Computed values

Cd4 S2 Se1 Te1 (I-42m), F at the Se position / r²SCAN+rVV10 with HSE06 band edges / ZPL for capture of a valence-band hole (initial charge state -1) 1.18 eV / lattice reorganization energy λ (h⁺ capture, initial q = -1) 0.48 eV / average phonon energy ⟨ħω⟩ for hole trapping at a defect of charge -1 19 meV / lower limit on the Huang–Rhys factor for hole capture by a center of charge -1 25.1 / classical activation barrier to radiationless hole capture at a centre of charge -1 0.26 eV / Eem (radiative h⁺ capture, initial charge -1) 0.70 eV